| Compound | Symmetry | Theory | Result |
|---|---|---|---|
| VN | I41md | r²SCAN+rVV10 | volume of the unit cell 67.98 Å³; number of atoms in the cell 8; volume per atom 8.497 Å³ |
| perovskite LaRhO3 | - | PET-MAD-S 1.6 (machine-learned potential) | volume of the unit cell (Z = 4) 250.9 Å³ |